Computed values

Within r2SCAN, CdZnSeS (P3m1, #156) is found to have a spontaneous polarization of 57.1 μC/cm², an upper bound on the polarization switching barrier of 168 meV/atom, a polar double-well depth (upper bound) of 168 meV/atom, an upper bound on the theoretical polarization switching field of 33.7 MV/cm and a total-energy difference E(nonpolar reference) − E(polar) of 168 meV/atom. NaGdCoWO6 (P2_1, #4) was studied in r2SCAN+U, where its spontaneous polarization equals 18.0 μC/cm² and its upper bound on the polarization switching barrier equals 26.9 meV/atom. Within r2SCAN, MgAu2(SO4)4 (Fdd2, #43) is found to have a spontaneous polarization of 11.7 μC/cm², an upper bound on the polarization switching barrier of 15.5 meV/atom, a polar double-well depth (upper bound) of 15.5 meV/atom, an upper bound on the theoretical polarization switching field of 23.9 MV/cm and a total-energy difference E(nonpolar reference) − E(polar) of 15.5 meV/atom.